DFT results

Q: What does r2SCAN+rVV10 give for a (011)-oriented BiF₈Hg surface (P1̄) (remark: a learned potential puts a cut that couldn't be used 0.08 J/m² lower)?
A: The surface semilocal ionization energy is 9.79 eV and the CBM depth below vacuum (semi-local functional) is 8.00 eV.

Task: estimate the r2SCAN+rVV10 result for a (111)-oriented AsBr₆Cs₂Na surface (Fm3̄m) (atoms: as cut, against: water).
Answer: surface semilocal ionization energy 4.73 eV, CBM depth below vacuum (semi-local functional) 2.01 eV, driving force for photocatalytic hydrogen evolution at pH 7 (semilocal DFT) 2.01 eV, E(O₂/H₂O) − E_VBM (semilocal DFT, pH 7) -0.53 eV and limiting driving force for water splitting at pH 7 (semilocal DFT) -0.53 eV

Q: What does r2SCAN+rVV10 give for the (100) surface of CsDyHgTe3 (Cmcm) (against: water) (remark: a learned potential puts a cut that couldn't be used 0.06 J/m² lower; 4f levels left out)?
A: The surface semilocal ionization energy is 4.37 eV and the CBM depth below vacuum (semi-local functional) is 3.08 eV.

Task: estimate the DFT-r2SCAN result for the (001) surface of K2LiAgP2O7 (C2221) (remark: the crystal distorts in a learned potential).
Answer: surface semilocal ionization energy 5.06 eV and CBM depth below vacuum (semi-local functional) 1.28 eV